DFT results

ZrSn2F8 (C2/m) by r2SCAN+rVV10 -> monolayer electron affinity χ 1.93 eV, layer height h from lowest to highest nucleus 3.19 Å, interlayer d-spacing of the bulk 5.24 Å, shortest distance between atoms in adjacent layers 3.11 Å